Computed values

revTPSS predicts that Au on the Ge site in A15 Nb3Ge (site fraction 1/8) (remark: doubtful: it includes the strain energy of another functional's geometry) has a substitution energy of 1.06 eV.